DFT results

B2NSb [P3m1, trigonal]
functional: r²SCAN
mean density of states in a window of roughly ±0.4 eV centred on EF: 0.208 states/eV per atom

NaCd15O16 [Im-3m, cubic]
functional: HSE
mean density of states in a window of roughly ±0.4 eV centred on EF: 0.407 states/eV per atom

Pd14CuBi [Amm2, orthorhombic], point defect Cu_Pd (q = 0) (site 1 of 7), 32 atoms/cell
functional: r2SCAN+SOC
mean density of states in a window of roughly ±0.4 eV centred on EF: 1.216 states/eV per atom

La2Ru3CoGa4 [C222, orthorhombic], point defect Cu_Ru (site 2 of 3), site fraction 1/9
functional: r²SCAN
remark: doubtful: the average over energy may be far from the value at the Fermi level itself, and can even change the other way
mean density of states in a window of roughly ±0.4 eV centred on EF: 0.530 states/eV per atom

Ti5TaIn4 [P4/mmm]
functional: r²SCAN
mean density of states in a window of roughly ±0.4 eV centred on EF: 0.869 states/eV per atom

Ti3Co3Ni2Al2 [C2/m, monoclinic]
functional: GAM
mean density of states in a window of roughly ±0.4 eV centred on EF: 0.870 states/eV per atom

La2Cu2GeSn [P-6m2], Ga substituting for Ge, 1 in 4
functional: r²SCAN
mean density of states in a window of roughly ±0.4 eV centred on EF: 0.442 states/eV per atom

NbTeS4 [C2/m, monoclinic]
functional: r2SCAN+rVV10
mean density of states in a window of roughly ±0.4 eV centred on EF: 0.489 states/eV per atom

PbGe5 [Cm]
functional: HSE
mean density of states in a window of roughly ±0.4 eV centred on EF: 0.073 states/eV per atom

MoVSi [Pnma]
functional: r²SCAN
mean density of states in a window of roughly ±0.4 eV centred on EF: 0.634 states/eV per atom

tetragonal diiron boride [I4/mcm, tetragonal], point defect O_B, dopant: O, 25%
functional: r²SCAN
mean density of states in a window of roughly ±0.4 eV centred on EF: 0.496 states/eV per atom
spin polarisation near the Fermi level: -36.08 %
total magnetization of the cell: 20.87 Bohr magnetons
largest local spin magnetic moment μ_spin: 2.709 Bohr magnetons

Sr3Cu2Fe2As4 [P-3m1], La substituting for Sr (next to 6 As and 6 Cu), 1 in 9
functional: r²SCAN
mean density of states in a window of roughly ±0.4 eV centred on EF: 0.384 states/eV per atom
spin polarisation near the Fermi level: -26.94 %
total magnetization of the cell: 20.95 Bohr magnetons
largest local spin magnetic moment μ_spin: 3.276 Bohr magnetons

Mo5B3 [Fmmm, orthorhombic], point defect S_B (10-fold site), site fraction 1/12
functional: SG4
mean density of states in a window of roughly ±0.4 eV centred on EF: 0.552 states/eV per atom

Mg3Pt12Ag [P4/mmm, tetragonal], point defect V_Pt (q = 0) (site 1 of 5), 32 atoms/cell
functional: GGA-PBEsol
mean density of states in a window of roughly ±0.4 eV centred on EF: 0.779 states/eV per atom

Pt3Ni5 [C2/m, monoclinic]
functional: r2SCAN+rVV10
mean density of states in a window of roughly ±0.4 eV centred on EF: 0.907 states/eV per atom
spin polarisation near the Fermi level: -56.04 %
largest local spin magnetic moment μ_spin: 0.989 Bohr magnetons

Ti2Nb2Cr6CoNi [P2/m, monoclinic]
functional: r2SCAN+rVV10
mean density of states in a window of roughly ±0.4 eV centred on EF: 1.182 states/eV per atom

SrCo2Al9 [P6/mmm, hexagonal]
functional: r²SCAN
mean density of states in a window of roughly ±0.4 eV centred on EF: 0.165 states/eV per atom

cubic quadruple perovskite SrMn7O12, biaxial ε∥ = -1%, (001) plane
functional: GGA-PBEsol
mean density of states in a window of roughly ±0.4 eV centred on EF: 0.350 states/eV per atom
largest local spin magnetic moment μ_spin: 3.738 Bohr magnetons
strain energy Es: 2.274 meV atom⁻¹
average in-plane normal stress (+ tensile, − compressive): -3.332 GPa

La5B2N4O2 [P-1, triclinic], point defect Cl_O, site fraction 1/4
functional: r²SCAN
mean density of states in a window of roughly ±0.4 eV centred on EF: 0.262 states/eV per atom

Al8C3N4 [R-3m, rhombohedral], point defect Mg_Al (next to 3 C), site fraction 1/24
functional: HSE
mean density of states in a window of roughly ±0.4 eV centred on EF: 0.105 states/eV per atom

MgCdSc4O2 [R-3m], 1 + 1 superlattice
functional: GGA-PBEsol
mean density of states in a window of roughly ±0.4 eV centred on EF: 0.606 states/eV per atom
Voigt–Reuss–Hill shear modulus: 49.17 GPa
Hill-averaged Young's modulus: 124.9 GPa
C11: 188.4 GPa
C12: 43.02 GPa
C13: 45.83 GPa

Hf3TaRu4 [P4/mmm], neutral Ta vacancy, 32-atom cell
functional: HISS
mean density of states in a window of roughly ±0.4 eV centred on EF: 0.115 states/eV per atom

AgAu4PdSn2 [Pm, monoclinic], Pm-ordered, unlike-pair fraction 67%
functional: GGA-PBEsol
mean density of states in a window of roughly ±0.4 eV centred on EF: 0.334 states/eV per atom
E − E(Pmm2 ordering): 0.856 meV atom⁻¹

Ca2Rh4NiB4 [Fmmm], Hf substituting for Ca, 1 in 8
functional: r²SCAN
mean density of states in a window of roughly ±0.4 eV centred on EF: 0.224 states/eV per atom